Computed values

[DFT-r2SCAN] orthorhombic Rh3PtSi2 (space group Pmc21, No. 26): E_form = -0.7 eV atom⁻¹
[r2SCAN+rVV10] Cs2PaI2Cl4 (space group I4/mmm): E_form = -2.1 eV atom⁻¹